{"formula": "hexagonal SrFeP", "sg": "P63/mmc", "xc": "DFT (r2SCAN)", "cell volume V [Å³]": 130.3, "number of formula units Z": 2}